Formula & Symmetry & Method & Volume of the conventional unit cell (hexagonal axes) [Å³] & Number of atoms in the cell & Volume per atom [Å³] \\
\hline
Fe₃Ni₅ & R3m & PET-OMat-S (machine-learned potential) & 266.8 & 24 & 11.12 \\